| Crystal | Symmetry | Functional | Result |
|---|---|---|---|
| Al2SbP | P-4m2 | r²SCAN+rVV10 | ab-plane effective electron mass 0.33 m_e; electron m* (∥ c) 0.22 m_e |
| Ca3Ru2Zn9 | #71 | r2SCAN | unscreened intraband plasma energy 3.29 eV; smallest principal Drude plasma energy ħω_p 1.86 eV; lowest plasmon energy 13.19 eV; Q_LSP (−ε′/ε″) at 633 nm 0.39; solar absorptance αs (opaque) 35 %; visible light transmission (VLT) through a 10 nm film 26 % |